Within GGA-PBEsol, TiVS2Se2 in P2/m, No. 10 is found to have a magnetic moment of 0.00 μB/formula unit.